[r2SCAN+D3(BJ)] Hf2TiSe6 (space group R-3): volume of the unit cell (hexagonal axes, 27 atoms) = 648.7 Å³
[PET-MAD-S 1.6 (machine-learned potential)] PbHgSn2Se4 (space group C2/m): volume of the unit cell (16 atoms) = 434.1 Å³
[r2SCAN] Sc2CoGa (space group Amm2, no. 38): volume of the unit cell = 143.9 Å³, number of atoms in the cell = 8, volume per atom = 17.99 Å³
[HSE06] NaLiCu2Te2 (space group P21/m): volume of the unit cell = 248.8 Å³, number of formula units Z = 2
[r2SCAN] alpha-tantalum: volume of the unit cell = 36.10 Å³, number of atoms in the cell = 2, volume per atom = 18.05 Å³
[r2SCAN] Y2HfP3 (space group I4/mmm, no. 139): volume of the unit cell = 251.2 Å³, number of atoms in the cell = 12
[PBEsol] Hg4BiSb7 (space group P3m1, no. 156): volume of the unit cell = 335.6 Å³, number of formula units Z = 1
[PBEsol] ordered Ta0.75Nb0.25Rh (space group I4/mmm, no. 139): volume of the unit cell (16 atoms) = 245.7 Å³, volume per atom = 15.36 Å³
[PET-OMat-S (machine-learned potential)] WMo3N4 (space group P-6m2, no. 187): volume of the unit cell = 162.1 Å³, number of formula units Z = 2
[SevenNet-0 (machine-learned potential)] ordered Hf0.5Ti0.5O2 (space group I41md, no. 109): volume of the unit cell (24 atoms) = 281.4 Å³
[r2SCAN] Y2ZnIn (space group Fm-3m): volume of the unit cell = 395.5 Å³, number of formula units Z = 4, volume per atom = 24.72 Å³
[r2SCAN+rVV10] tungsten difluoride dioxide (space group Pmc21, no. 26): volume of the unit cell (Z = 2) = 192.1 Å³, volume per atom = 19.21 Å³
[rev-vdW-DF2] TiMoTe4 (space group P-6m2, no. 187): volume of the unit cell (6 atoms) = 156.6 Å³
[HSE06] Cs6CdGe8 (space group Fmm2, no. 42): volume of the unit cell = 6944 Å³, number of formula units Z = 12
[PET-OMAD-S (machine-learned potential)] Al2SnBi2 (space group I4/mmm, no. 139): volume of the unit cell = 258.3 Å³, number of atoms in the cell = 10, volume per atom = 25.83 Å³
[HSE06] HfPdPb (space group F-43m, no. 216): volume of the unit cell = 262.1 Å³, number of atoms in the cell = 12
[r2SCAN+D4] CuAuBr4 (space group C2, no. 5): volume of the unit cell (12 atoms) = 357.8 Å³
[rev-vdW-DF2] PtGe6Se3Te4 (space group R3m, no. 160): volume of the unit cell (hexagonal axes) = 1037 Å³, number of atoms in the cell = 42, volume per atom = 24.69 Å³
[EAM (force field)] L10 iron palladium: volume of the unit cell (2 atoms) = 26.73 Å³
[PBEsol] ordered Zr0.25Ti0.75N (space group Pm-3m, no. 221): volume of the unit cell = 80.26 Å³, number of atoms in the cell = 8
[r2SCAN] CdBeS2 (space group P-4m2, no. 115): volume of the unit cell (4 atoms) = 77.32 Å³
[r2SCAN] ZrVSi (space group I4/mmm, no. 139): volume of the unit cell (12 atoms) = 197.5 Å³
[SevenNet-0 (machine-learned potential)] SrMg2Ti2O7 (space group P1, no. 1): volume of the unit cell (Z = 2) = 277.6 Å³, volume per atom = 11.57 Å³
[r2SCAN] LiCd2GaS4 (space group I-42m): volume of the unit cell (Z = 2) = 363.0 Å³